First-principles data

When La2SnBr2 (R-3m) is calculated with HSE06+D3, the volume of the unit cell (hexagonal axes) is 543.5 Å³ and the number of atoms in the cell is 15.
We ran r2SCAN meta-GGA on ScTi5Ga3 (P6_3/mcm) and found that its volume of the unit cell (Z = 2) is 302.0 Å³.
When YGaAl2O6 (R32) is calculated with MACE-MPA-0 (machine-learned potential), the volume of the unit cell (hexagonal axes) is 301.4 Å³ and the number of formula units Z is 3.
When ZnIn2SiO6 (R3) is calculated with DFT (PBEsol), the volume of the unit cell (hexagonal axes, 30 atoms) is 319.0 Å³ and the volume per atom is 10.63 Å³.
When Al2RuCu (Fm-3m) is calculated with DFT (PBEsol), the volume of the unit cell (Z = 4) is 208.1 Å³.
We ran r2SCAN meta-GGA on KTlTiO3 (C2/c) and found that its volume of the unit cell is 415.9 Å³ and its number of atoms in the cell is 24.
When Sc4CuGa3 (R-3m) is calculated with r2SCAN meta-GGA, the volume of the unit cell (hexagonal axes) is 438.7 Å³ and the number of formula units Z is 3.
When AlSe (P-6m2) is calculated with r2SCAN+rVV10, the volume of the unit cell (8 atoms) is 199.9 Å³ and the volume per atom is 24.99 Å³.
When NiCuZn2Se4 (I-42m) is calculated with PET-OMat-S (machine-learned potential), the volume of the unit cell is 349.0 Å³, the number of formula units Z is 2 and the volume per atom is 21.81 Å³.
When SiC (P3m1) is calculated with PET-OMat-S (machine-learned potential), the volume of the unit cell is 104.9 Å³, the number of formula units Z is 5 and the volume per atom is 10.49 Å³.
When wurtzite-derived BeSiN2 is calculated with DFT (PBEsol), the volume of the unit cell (16 atoms) is 133.4 Å³ and the volume per atom is 8.338 Å³.
We ran HSE06 hybrid DFT on CdSiP2 (Pna21) and found that its volume of the unit cell (Z = 4) is 341.1 Å³.
When Ti3Nb2WO14 (P21/m) is calculated with r2SCAN+rVV10, the volume of the unit cell is 492.4 Å³ and the number of atoms in the cell is 40.
When CrBr2 (C2/m) is calculated with DFT-LDA (remark: not the ground state), the volume of the unit cell is 141.9 Å³ and the number of formula units Z is 2.
When RbTlTe2 (P6_3/mmc) is calculated with DFT (PBEsol), the volume of the unit cell is 290.7 Å³ and the number of atoms in the cell is 8.
We ran r2SCAN meta-GGA on Cr4MnAl (P4/mmm) and found that its volume of the unit cell (6 atoms) is 81.48 Å³ and its volume per atom is 13.58 Å³.
When Li18Rh4Be3H15 (I4mm) is calculated with r2SCAN meta-GGA, the volume of the unit cell (80 atoms) is 730.4 Å³.
We ran vdW-DF3-opt2 on Ga3AlN4 (P3m1) and found that its volume of the unit cell is 90.41 Å³, its number of atoms in the cell is 8 and its volume per atom is 11.30 Å³.
We ran optB88-vdW on Pb2TeS (P4/mmm) and found that its volume of the unit cell is 125.5 Å³ and its number of formula units Z is 1.
We ran DFT-LDA on RuCoAl2 (P4/mmm) and found that its volume of the unit cell is 48.14 Å³ and its number of formula units Z is 1.
When Mn (P6/mmm) is calculated with HSE06 hybrid DFT, the volume of the unit cell is 30.52 Å³ and the number of atoms in the cell is 3.
When HfSn2Se6 (P-31m) is calculated with r2SCAN+D3(BJ), the volume of the unit cell is 237.2 Å³, the number of formula units Z is 1 and the volume per atom is 26.35 Å³.
When MnFe3Si4 (R3) is calculated with r2SCAN meta-GGA, the volume of the unit cell (hexagonal axes) is 266.9 Å³ and the number of atoms in the cell is 24.
We ran r2SCAN+rVV10 on Li2Po (Fm-3m) and found that its volume of the unit cell (Z = 4) is 297.6 Å³.